Simulation summary

Ge3 Mn4 Pb1 Sr2 (space group Amm2) | SOGGA | density of states within about 0.2 eV of the Fermi energy: 0.501 states/eV per atom | spin polarization P close to the Fermi level: -9.05 % | highest spin moment of any atom: 2.204 Bohr magnetons
CoPdNi5 (space group R3m), (11-20) surface, 6.3 Å film | vdW-DF-C09 | density of states within about 0.2 eV of the Fermi energy: 1.589 states/eV per atom | spin polarization P close to the Fermi level: -75.83 % | highest spin moment of any atom: 1.888 Bohr magnetons
B2 CoFe (space group Pm-3m) | DFT-HSE06 | density of states within about 0.2 eV of the Fermi energy: 0.159 states/eV per atom | spin polarization P close to the Fermi level: 46.91 % | highest spin moment of any atom: 3.290 Bohr magnetons [experiment: ordered moment = 2.9 μB (for Fe)]
V5Mo2, (100) film, about 9 Å thick ({332} on the underlying cubic axes), with Ta for the outermost V | DFT-PBEsol | density of states within about 0.2 eV of the Fermi energy: 0.941 states/eV per atom